Task: estimate the PET-OMat-S (machine-learned potential) result for FeCo₂ in P-6m2.
Answer: unit cell volume 60.06 Å³ and number of atoms in the cell 6

Task: estimate the r²SCAN+U result for MgCrO(PO₄) in C2/c.
Answer: cell volume 357.1 Å³, number of atoms in the cell 32 and volume per atom 11.16 Å³

Task: estimate the HSE06 result for Sr₂CoZnO₂Se₂ in P3m1 (remark: not the ground state).
Answer: unit cell volume (8 atoms) 165.6 Å³

Q: What does r²SCAN+D3(BJ) give for AgAuB₂O₄ in C2?
A: The cell volume V (16 atoms) is 200.1 Å³.

Task: estimate the PET-MAD-S 1.6 (machine-learned potential) result for Ti2V2Cu3 in P3m1.
Answer: unit-cell volume 93.58 Å³ and number of atoms in the cell 7

Q: What does LDA give for InB₂N₃ in P6₃/mcm?
A: The volume of the conventional unit cell is 142.7 Å³ and the number of formula units Z is 2.

Q: What does PBEsol give for Y3GaN4 in P3m1?
A: The cell volume V (Z = 2) is 255.6 Å³ and the volume per atom is 15.98 Å³.

Task: estimate the PBE+D3(BJ) result for GaAl in Aem2.
Answer: volume of the conventional unit cell 153.7 Å³, number of formula units Z 4 and volume per atom 19.21 Å³

Q: What does r²SCAN+D3(BJ)-ATM give for Zr₂TiS₃H₃Br₃ in Cm?
A: The unit cell volume is 417.0 Å³ and the number of atoms in the cell is 24.

Q: What does r²SCAN+U+rVV10 give for Rb₃Ag₂CrBr₉ in P-3m1?
A: The volume of the unit cell (Z = 1) is 449.4 Å³.

Task: estimate the PBEsol result for Li₃AgSi₂O₆ in P2₁.
Answer: unit-cell volume 262.9 Å³, number of atoms in the cell 24 and volume per atom 10.96 Å³

Task: estimate the r²SCAN result for Y₂Co₂In in Immm.
Answer: cell volume (10 atoms) 206.1 Å³

Task: estimate the PBE result for Sr2TiVTe6 in P-3m1.
Answer: unit-cell volume (Z = 1) 311.5 Å³

Task: estimate the PET-MAD (a learned potential that was trained on r²SCAN), at its own relaxed structure and not DFT's result for C15 LuRh2 in Fd-3m.
Answer: volume of the conventional unit cell 409.0 Å³ and number of atoms in the cell 24

Q: What does r²SCANh give for CsInSe₂ in I4/mcm?
A: The unit cell volume (16 atoms) is 541.3 Å³.

Q: What does r²SCAN give for PrPd₂P₂ in I4/mmm?
A: The unit cell volume is 173.2 Å³ and the number of formula units Z is 2.